Calculations on orthorhombic TiO2 (titania) in Pnma, orthorhombic with PBE yield a unit-cell volume of 204.1 Å³, a number of atoms in the cell of 12 and a volume per atom of 17.01 Å³.

With PET-OMAD-S (machine-learned potential), we obtain for cubic Hf6 Si1 W1 in Pm-3, cubic a unit-cell volume of 155.6 Å³ and a number of atoms in the cell of 8.

Calculations on Nb3W13 in Amm2 with r2SCAN yield a unit-cell volume (Z = 2) of 520.7 Å³.

Calculations on monoclinic Bi3 Ni1 Pt1 in P2_1/m, monoclinic with PBEsol yield a unit-cell volume of 228.3 Å³ and a number of atoms in the cell of 10.

Calculations on CaAl2O(BO3)2 in R-3c with HSE06 yield a unit-cell volume (hexagonal axes, Z = 6) of 941.8 Å³.

Calculations on WTe3 in P21/m with rVV10 yield a unit-cell volume of 215.8 Å³ and a number of formula units Z of 2.

Calculations on tetragonal Al1 Nb1 Ti1 W1 in I-4m2, tetragonal with r2SCAN yield a unit-cell volume (Z = 2) of 131.3 Å³ and a volume per atom of 16.41 Å³.

Calculations on orthorhombic TiOF (titanium(III) oxyfluoride) in Pmmn, orthorhombic with r2SCAN+rVV10 yield a unit-cell volume (Z = 2) of 67.14 Å³.

Calculations on rhombohedral Ag1 Al3 Co1 in R3m, rhombohedral with PBE yield a unit-cell volume (hexagonal axes) of 229.7 Å³ and a number of atoms in the cell of 15.

With PBEsol, we obtain for cubic Cs2ReCl6 (cesium hexachlororhenate) in Fm-3m, cubic a unit-cell volume (Z = 4) of 1065 Å³.

With r2SCAN, we obtain for trigonal C5 Si4 Ti1 in P3m1, trigonal a unit-cell volume of 108.8 Å³, a number of formula units Z of 1 and a volume per atom of 10.88 Å³.

With HSE06+D3(BJ), we obtain for TaTe2 in Fmm2 a unit-cell volume (12 atoms) of 298.1 Å³.

Calculations on Ce2YO3 in P-3m1 with PBEsol yield a unit-cell volume (6 atoms) of 86.33 Å³.

With r2SCANh, we obtain for orthorhombic MgSnN2 (magnesium tin nitride) in Pmc2_1, orthorhombic a unit-cell volume of 110.1 Å³ and a number of atoms in the cell of 8.

Calculations on tetragonal La1 Ni1 O4 Sr1 in I4mm, tetragonal with r2SCAN+rVV10 yield a unit-cell volume (14 atoms) of 178.9 Å³.

With r2SCAN+D3(BJ)-ATM, we obtain for TaSn2 in Fddd a unit-cell volume (Z = 16) of 1061 Å³.

Calculations on tetragonal As1 Bi1 Cs2 Sr2 in P4mm, tetragonal with r2SCAN yield a unit-cell volume (6 atoms) of 275.9 Å³.

Calculations on tetragonal Cu2 O5 Ru1 in I4mm, tetragonal with r2SCAN+D3(BJ) yield a unit-cell volume (Z = 2) of 256.1 Å³.

Calculations on tetragonal Ag1 Se4 Si1 Tl1 in I-4, tetragonal with WC yield a unit-cell volume of 352.5 Å³ and a number of formula units Z of 2.

With OFR2, we obtain for TaRhAgCu in F-43m a unit-cell volume of 238.4 Å³ and a number of formula units Z of 4.

With PET-MAD-S 1.6+D3(BJ) (machine-learned potential), we obtain for hexagonal Mo2 S1 Se3 in P-6m2, hexagonal a unit-cell volume (12 atoms) of 239.2 Å³.

With SevenNet-0 (machine-learned potential), we obtain for Na2TaNbO6 in R3 a unit-cell volume (hexagonal axes) of 371.7 Å³, a number of atoms in the cell of 30 and a volume per atom of 12.39 Å³.

Calculations on rhombohedral Al4 In1 N2 Sb3 in R3m, rhombohedral with SevenNet-0 (machine-learned potential) (remark: doubtful: it relaxed to a cell whose proportions differ from the given one's by over 8%) yield a unit-cell volume (hexagonal axes, 30 atoms) of 655.4 Å³.

With LDA, we obtain for tetragonal Ge1 Si1 in P4_122, tetragonal a unit-cell volume of 167.5 Å³ and a number of atoms in the cell of 8.

Calculations on orthorhombic N2 O1 Ti2 in Cmc2_1, orthorhombic with PBE yield a unit-cell volume (Z = 4) of 333.4 Å³.

Calculations on orthorhombic Nb1 Sb2 Ta1 in Imm2, orthorhombic with LAK yield a unit-cell volume (8 atoms) of 176.0 Å³.

Calculations on rhombohedral H9 Ir2 P3 in R32, rhombohedral with r2SCAN yield a unit-cell volume (hexagonal axes) of 473.3 Å³ and a number of atoms in the cell of 42.

Calculations on cubic Au4 K1 Na1 in F-43m, cubic with r2SCAN yield a unit-cell volume of 509.8 Å³, a number of formula units Z of 4 and a volume per atom of 21.24 Å³.

Calculations on monoclinic B3 Cd4 O10 Y1 in Cm, monoclinic with r2SCAN+rVV10 yield a unit-cell volume (36 atoms) of 423.7 Å³.

With r2SCAN, we obtain for Fe6CoGe in R-3m a unit-cell volume (hexagonal axes, 24 atoms) of 283.7 Å³ and a volume per atom of 11.82 Å³.

With r2SCAN+rVV10, we obtain for tetragonal Ga1 O6 Sn1 Ta1 in P4_2nm, tetragonal a unit-cell volume (18 atoms) of 200.9 Å³ and a volume per atom of 11.16 Å³.

With r2SCAN, we obtain for rhombohedral Ag1 B1 Rh2 in R3m, rhombohedral a unit-cell volume (hexagonal axes) of 156.8 Å³ and a number of atoms in the cell of 12.